We ran r2SCAN on CeAu₂Cd intermetallic (space group Fm-3m, cubic) and found that its ε2^inter(0.5 eV) is 66, its ε2^inter(0.75 eV) is 42, its ε2^inter(1 eV) is 28, its ε2^inter(1.25 eV) is 21, its ε2^inter(1.5 eV) is 12 and its ε2^inter(2 eV) is 9.8.

When ScPSe₄ (space group P-1, triclinic) is calculated with r2SCAN+rVV10, the mean Bader charge on scandium atoms is 1.79 e, the mean Bader charge on phosphorus atoms is 0.51 e and the mean Bader charge on selenium atoms is -0.57 e.

When rubidium indium iodide (RbInI₄) (space group R3c, rhombohedral) is calculated with r2SCAN+rVV10, the hole effective mass in the ab plane is 4.0 m₀ and the c-axis hole effective mass is 4.3 m₀.

When magnesium nickel boride (Mg₂Ni₆B) (space group Fm-3m, cubic) is calculated with r2SCAN+rVV10, the volume per atom is 11.1 Å³ per atom.